Simulation summary

With r2SCAN+U, we obtain for V2P3O10 in No. 11 an energy above hull of 17 meV/atom and a density of 3.37 g/cm³. Calculations on the barium chromium selenide Ba2CrSe4 in No. 62 with r2SCAN+rVV10 yield a field gradient Vzz (Cr) of 0.60 ×10²¹ V/m², a field gradient's asymmetry (Cr) of 0.05, a quadrupole coupling size (Cr) of 2.17 MHz and a highest NQR line (Cr) of 1.08 MHz.